DFT results

Compound  Symmetry  System  Functional  Remark  Defect formation energy [eV]
CaGe$_{2}$MgRh$_{2}$  C2/m  neutral vacancy on the Ca sublattice, 24 atoms per supercell, pure elements as reference  LDA  doubtful: it includes the strain energy of another functional's geometry  3.82